DFT results

Sr$_{2}$ZrRh$_{4}$Sb$_{3}$ (P$\bar{4}$m2, no. 115)
functional: r2SCAN meta-GGA
energy above the convex hull: 91 meV atom⁻¹
cohesive energy of the solid: 4.71 eV/atom
electronic density of states at the Fermi level N(E$_{F}$): 0.52 per eV per atom
unrenormalized Sommerfeld coefficient γ$_{0}$: 12.2 mJ/(mol K²)
density ρ: 7.92 g/cm3
DFT+SOC formation energy: -0.837 eV/atom

Y$_{6}$Ni$_{2}$Au (Immm, no. 71)
functional: r2SCAN meta-GGA
energy above the convex hull: 27 meV atom⁻¹
cohesive energy of the solid: 4.54 eV/atom
electronic density of states at the Fermi level N(E$_{F}$): 0.99 per eV per atom
unrenormalized Sommerfeld coefficient γ$_{0}$: 21.06 mJ/(mol K²)
density ρ: 6.38 g/cm3
DFT+SOC formation energy: -0.393 eV/atom

Cs$_{2}$Rb$_{2}$ZnBi$_{2}$ (R$\bar{3}$m, no. 166)
functional: r2SCAN+rVV10
constant-volume heat capacity (Cv, 50 K): 134.4 J/(mol K)
constant-volume heat capacity (Cv, 100 K): 159.6 J/(mol K)
constant-volume heat capacity (Cv, 200 K): 170.1 J/(mol K)
constant-volume heat capacity (Cv, 298 K): 172.2 J/(mol K)
constant-volume heat capacity (Cv, 600 K): 174.3 J/(mol K)
constant-volume heat capacity (Cv, 1000 K): 174.3 J/(mol K)

ZnAs (P$\bar{1}$, no. 2)
functional: r2SCAN meta-GGA
energy above the convex hull: 46 meV atom⁻¹
cohesive energy of the solid: 2.35 eV/atom
electronic density of states at the Fermi level N(E$_{F}$): 0.04 per eV per atom
unrenormalized Sommerfeld coefficient γ$_{0}$: 0.20 mJ/(mol K²)
density ρ: 5.60 g/cm3

Sr$_{2}$NiSbO$_{6}$ (Fm$\bar{3}$m, no. 225)
functional: PBEsol+DMFT
γ: 9.98 mJ/(mol K²)

Sr$_{6}$SnO$_{8}$ (Fm$\bar{3}$m, no. 225)
functional: r2SCAN meta-GGA
constant-volume heat capacity (Cv, 50 K): 63 J/(mol K)
constant-volume heat capacity (Cv, 100 K): 162 J/(mol K)
constant-volume heat capacity (Cv, 200 K): 279 J/(mol K)
constant-volume heat capacity (Cv, 298 K): 324 J/(mol K)
constant-volume heat capacity (Cv, 600 K): 360 J/(mol K)
constant-volume heat capacity (Cv, 1000 K): 369 J/(mol K)

Co2Rh3 (Immm)
functional: r2SCAN meta-GGA
energy above the convex hull: 62 meV atom⁻¹
cohesive energy of the solid: 5.11 eV/atom
electronic density of states at the Fermi level N(E$_{F}$): 0.98 per eV per atom
unrenormalized Sommerfeld coefficient γ$_{0}$: 11.60 mJ/(mol K²)
density ρ: 11.05 g/cm3

NiCuAl$_{2}$ (I$\bar{4}$m2, no. 119)
functional: PBEsol+DMFT
γ: 4.048 mJ/(mol K²)

CaPd (Pnma, no. 62)
functional: r2SCAN meta-GGA
energy above the convex hull: 0.0 meV atom⁻¹
cohesive energy of the solid: 3.76 eV/atom
electronic density of states at the Fermi level N(E$_{F}$): 0.32 per eV per atom
unrenormalized Sommerfeld coefficient γ$_{0}$: 1.50 mJ/(mol K²)
density ρ: 5.25 g/cm3

Sr2Mg2Cu (C2/c)
functional: r2SCAN meta-GGA
energy above the convex hull: 102 meV atom⁻¹
cohesive energy of the solid: 2.18 eV/atom
electronic density of states at the Fermi level N(E$_{F}$): 0.69 per eV per atom
unrenormalized Sommerfeld coefficient γ$_{0}$: 8.15 mJ/(mol K²)
density ρ: 3.13 g/cm3

ZrMoGe (Pnma), (100) surface, 3.5 Å film
functional: PBEsol+DMFT
γ: 8.937 mJ/(mol K²)

La2AuGe3 (C2/m)
functional: r2SCAN meta-GGA
energy above the convex hull: 0.0 meV atom⁻¹
cohesive energy of the solid: 4.71 eV/atom
electronic density of states at the Fermi level N(E$_{F}$): 0.49 per eV per atom
unrenormalized Sommerfeld coefficient γ$_{0}$: 7.02 mJ/(mol K²)
density ρ: 8.02 g/cm3
DFT+SOC formation energy: -0.903 eV/atom